Simulation summary

When AgInTeS (space group #24) is calculated with r2SCAN+rVV10 (remark: has imaginary modes; without LO-TO splitting), the highest zone-center phonon is 296 cm-1.